{"formula": "Rb", "sg": "Fm-3m", "xc": "DFT-r2SCAN", "room-temperature resistivity [μΩ cm]": 4.5, "expt.": "Rb (Im-3m): resistivity = 12.5 μΩ cm (DC)"}
{"formula": "cubic Laves phase Ni2Ca", "xc": "DFT-r2SCAN", "room-temperature resistivity [μΩ cm]": 24.7}